At the r2SCAN+rVV10 level, Ba(OH)Cl·2H2O [Amm2] shows a unit cell volume of 263.4 Å³, a number of formula units Z of 2 and a volume per atom of 13.17 Å³.
At the r2SCAN+rVV10 level, Al1 As1 Be2 Ga1 Sb1 Te2 [R3m] shows a unit cell volume (hexagonal axes) of 578.2 Å³ and a number of atoms in the cell of 24.
At the r2SCAN level, Ba2 F11 Ga2 K1 [I4/mmm] shows a unit cell volume (Z = 2) of 521.6 Å³.
At the PBEsol level, Ir2 La1 Sb1 Sn1 [P4/nmm] shows a unit cell volume of 212.6 Å³ and a number of formula units Z of 2.